First-principles data

According to DFT-r2SCAN, the Mössbauer hyperfine parameters of 99Ru in RuFeSrGe2 (space group I-4m2, tetragonal) has a Ru Mössbauer isomer shift with respect to ruthenium metal of -0.42 mm/s, a nuclear quadrupole coupling constant of ruthenium of -0.06 mm/s, an EFG Vzz (Ru) of -0.81 ×10²¹ V/m² and an asymmetry parameter η of the Ru EFG tensor of 0.00.

At the DFT-r2SCAN level, the Mössbauer hyperfine parameters of 99Ru in Ru2MgBaGe2 (space group P4mm, tetragonal) shows a Ru Mössbauer isomer shift with respect to ruthenium metal of -0.52 mm/s, a nuclear quadrupole coupling constant of ruthenium of 0.42 mm/s, an EFG Vzz (Ru) of 5.36 ×10²¹ V/m² and an asymmetry parameter η of the Ru EFG tensor of 0.12.

At the DFT-r2SCAN level, the Mössbauer hyperfine parameters of 99Ru in GaRuTa6 (space group Pm-3, cubic) shows a Ru Mössbauer isomer shift with respect to ruthenium metal of 0.09 mm/s and a nuclear quadrupole coupling constant of ruthenium of 0.00 mm/s.

According to DFT-r2SCAN, the 99Ru Mössbauer spectrum of Mg12RuIn6 (space group R-3) has a Ru Mössbauer isomer shift with respect to ruthenium metal of -0.71 mm/s, a nuclear quadrupole coupling constant of ruthenium of -0.21 mm/s, an EFG Vzz (Ru) of -2.65 ×10²¹ V/m² and an asymmetry parameter η of the Ru EFG tensor of 0.00.

According to DFT-r2SCAN, the Mössbauer hyperfine parameters of 99Ru in IrRuSc4 (space group P4/mmm, tetragonal) has a Ru Mössbauer isomer shift with respect to ruthenium metal of 0.08 mm/s, a nuclear quadrupole coupling constant of ruthenium of 0.77 mm/s, an EFG Vzz (Ru) of 9.88 ×10²¹ V/m² and an asymmetry parameter η of the Ru EFG tensor of 0.00.

According to DFT-r2SCAN, the 99Ru Mössbauer spectrum of La3Ru2Ge4 (space group C2/m) has a Ru Mössbauer isomer shift with respect to ruthenium metal of -0.40 mm/s, a nuclear quadrupole coupling constant of ruthenium of 0.19 mm/s, an EFG Vzz (Ru) of 2.41 ×10²¹ V/m² and an asymmetry parameter η of the Ru EFG tensor of 0.00.

At the DFT-r2SCAN level, the Mössbauer hyperfine parameters of 99Ru in GaZrRu2 (space group Fm-3m, cubic) shows a Ru Mössbauer isomer shift with respect to ruthenium metal of -0.44 mm/s and a nuclear quadrupole coupling constant of ruthenium of 0.00 mm/s.

According to r2SCAN+rVV10, the Mössbauer hyperfine parameters of 99Ru in potassium μ-oxo-bis(pentachlororuthenate(IV)) (K4Ru2OCl10) (space group I4/mmm, tetragonal) has a Ru Mössbauer isomer shift with respect to ruthenium metal of -0.34 mm/s, a nuclear quadrupole coupling constant of ruthenium of 0.60 mm/s, an EFG Vzz (Ru) of 7.78 ×10²¹ V/m² and an asymmetry parameter η of the Ru EFG tensor of 0.00.

According to DFT-r2SCAN, the Mössbauer hyperfine parameters of 99Ru in RuPdSrO6 (space group P312, trigonal) has a Ru Mössbauer isomer shift with respect to ruthenium metal of 0.27 mm/s, a nuclear quadrupole coupling constant of ruthenium of 0.49 mm/s, an EFG Vzz (Ru) of 6.32 ×10²¹ V/m² and an asymmetry parameter η of the Ru EFG tensor of 0.75.